Within r2SCAN meta-GGA, Y4Ru3Pd (P4/mmm) is found to have a volume of 19.9 Å^3/atom. Within r2SCAN meta-GGA, Sr2Sn3O8 (C2/m) is found to have a volume of 15.0 Å^3/atom. CoNi8 (I4/mmm) was studied in DFT (PBEsol), where its volume equals 10.4 Å^3/atom. Zr2AlB (R-3m) was studied in r2SCAN+rVV10, where its volume equals 18.2 Å^3/atom. Within HSE06 hybrid DFT, ScCuSe2 (P-3m1) is found to have a volume of 19.5 Å^3/atom. Within r2SCAN meta-GGA, Mg6MnGa2 (Cm) is found to have a volume of 19.6 Å^3/atom. Within r2SCAN meta-GGA, gadolinium titanium tantalate (P312) is found to have a volume of 12.7 Å^3/atom. Within PET-OMAD-S (machine-learned potential), La2OsRhSi4 (Amm2) (uniaxial [100] strain of +1%) is found to have a volume of 18.6 Å^3/atom. NbPd4Au3 (I4/mmm) was studied in r2SCAN meta-GGA, where its volume equals 16.2 Å^3/atom. Within r2SCAN meta-GGA, Ca2YIn (P4mm) is found to have a volume of 33.9 Å^3/atom. Sn2PTe (R-3m) was studied in r2SCAN+rVV10, where its volume equals 25.8 Å^3/atom. Within r2SCAN meta-GGA, Zr6MnAs2 (P-62m) is found to have a volume of 19.9 Å^3/atom.